DFT results

Na3Tl3FeBr8 (C2/m) | r²SCAN+U+rVV10 | computed least direct gap: 2.91 eV | computed band gap with spin-orbit coupling: 2.81 eV
MgMo$_3$S$_4$ (P$\bar{1}$, No. 2) | r²SCAN+rVV10 | density: 5.22 g/cm³ | energy above competing phases: -9 meV/atom | cohesive energy: 5.01 eV/atom
AlSI (P2$_1$/c, No. 14) | derived from diffusion Monte Carlo on cohesion (with LDA's fixed nodes) and from the RPA on formation and cohesion (on r²SCAN's orbitals) | shortfall of the RPA's cohesive energy: 0.18 eV per atom
K$_2$Ni$_3$Se$_4$ (Fddd, No. 70) | r²SCAN + spin-orbit coupling | valence spin splitting: 0.00 meV | valence spin splitting coefficient α: 0.00 eV Å | conduction spin splitting: 0.00 meV | conduction spin splitting coefficient α: 0.00 eV Å
Cd2SnSiP4 (I-4) | DFT (r2SCAN) | lowest optical phonon at the zone centre (negative if imaginary): 63.94 cm⁻¹ | mean electronic relative permittivity: 10.10 | long-wavelength refractive index (mean over directions): 3.179
Ge$_4$SiC (P3m1, No. 156) | MS2 | density of states within about 0.2 eV of the Fermi level: 0.089 states/eV per atom
CaGeSe2 (Pm) | r²SCAN + spin-orbit coupling (remark: The undoped crystal's own electrons and holes change the coefficient by 10 μV/K or more up to 10¹⁸ per cm³ at 900 K, and the second set's often at heavier doping and lower temperature too. Those values hang on the gap, and on giving electrons and holes the same relaxation time. r2SCAN usually makes a gap too narrow. HSE06 gives these bands a gap of 1.05 eV) | undoped Seebeck coefficient with scattering by density of states (600 K): -132 μV/K | undoped Seebeck coefficient with scattering by density of states (900 K): -192 μV/K
BaCaMn$_2$O$_5$ (P4/mmm, No. 123), point defect Y$_{\mathrm{Ca}}$, substituted fraction x = 1/4 | r²SCAN+rVV10 (remark: not the ground state) | density of states within about 0.4 eV of the Fermi level: 0.167 states/eV per atom | spin polarisation near the Fermi level: 98.94 % | net spin moment of the cell: 33 μB | largest spin moment on one atom: 3.526 μB
Lu$_2$TlC (P6$_3$/mmc, No. 194) | DFT (r2SCAN) | reflectance (450 nm): 41 % | reflectance (550 nm): 50 % | reflectance (633 nm): 55 % | reflectance (650 nm): 55 %
Ba$_2$UO$_2$(PO$_4$)$_2$ (C2/m, No. 12) | DFT (r2SCAN) | hole mass (along a): 4.0 m_e | hole mass (along b): 4.7 m_e | hole mass (normal to the ab plane): 13 m_e
SrTaSbO6 (P-31c), holes | r²SCAN + spin-orbit coupling (remark: The holes are so heavy that they may hop rather than move in bands, which the calculation assumes) | highest power factor over relaxation time (300 K): 11 ×10¹⁰ W/(m K² s) | highest power factor over relaxation time (600 K): 14 ×10¹⁰ W/(m K² s) | highest power factor over relaxation time (900 K): 14 ×10¹⁰ W/(m K² s)
LaMgAg$_4$ (F$\bar{4}$3m, No. 216) | DFT (r2SCAN) (remark: metallic, and in good metals electrons carry most of the heat) | bulk over shear modulus: 2.66 | longitudinal sound speed: 3.85 km/s | transverse sound speed: 1.93 km/s | mean sound speed: 2.16 km/s | Debye temperature: 232 K | minimum lattice thermal conductivity: 0.56 W/(m K)
SrCaO2 (P-3m1), 3 + 3 superlattice | DFT (PBEsol) | static dielectric constant: 18
MgCa2S3 (Immm) | DFT (r2SCAN) (remark: without LO-TO splitting) | highest zone-center phonon: 286 cm⁻¹
C$_{18}$H$_{32}$CuN$_2$O$_8$P$_2$ (P$\bar{1}$, No. 2) | r²SCAN+rVV10 shifted to the HSE06 gap | refractive index at long wavelengths: 1.64 | electronic permittivity: 2.70 | refractive index at 589 nm: 1.67 | birefringence at long wavelengths: 0.187 | birefringence at 589 nm: 0.209 | Abbe number: 38
low-temperature lawsonite CaAl$_2$Si$_2$O$_7$(OH)$_2$·H$_2$O (Pna2$_1$, No. 33) | DFT (r2SCAN) | energy above hull: 0.0 meV/atom | cohesive energy: 5.53 eV/atom | density: 3.11 g/cm³; vs expt.: CaAl2(Si2O7)(OH)2(H2O) (lawsonite, Cmcm): density 3.09 g/cm³ (specific gravity)
Rb2Hg3S4 (Ibam), Hg on S's site, in the growth that favours it most | r²SCAN+rVV10 with HSE06 band edges (remark: further charges may be stable) | formation energy with Fermi level at valence band top (charge -4): 11.26 eV
KBa2RhH8 (P-3m1) | DFT (r2SCAN) | volume: 15 Å³ per atom
FeRh$_4$Pt (P4/mmm, No. 123) | DFT (r2SCAN) | log moment slope with log volume: 1.15 | hydrostatic bulk modulus: 251 GPa
ordered PbSnTe$_{0.5}$S$_{0.5}$Se (Cm, No. 8), m/n superlattice, m = 2, n = 2 | r²SCAN+rVV10 | computed band gap: 0.6 eV
CaV(BO$_3$)$_2$ (P$\bar{1}$, No. 2) | r²SCAN+U | electron mass (at 2° from b): 2.3 m_e | electron mass (at 26° from [10−1]): 5.3 m_e | electron mass (at 17° from the normal to the ab plane): 13 m_e
Ba$_3$GeO$_4$ (Pmn2$_1$, No. 31), n-type carriers | r²SCAN + spin-orbit coupling | highest power factor over relaxation time (300 K): 9.8 ×10¹⁰ W/(m K² s) | highest power factor over relaxation time (600 K): 24 ×10¹⁰ W/(m K² s) | highest power factor over relaxation time (900 K): 32 ×10¹⁰ W/(m K² s)
HfZr2S3Se3 (R3), sheet, 3 layers | HSE06+D3 | cleavage energy: 0.3 J/m²
K$_2$PaF$_7$ (potassium heptafluoroprotactinate(V)) (C2/c, No. 15) | DFT (r2SCAN) | electrons per atom (filled shells, F 2p): 5.5 | band centre from the valence band top (filled shells, F 2p): -1.35 eV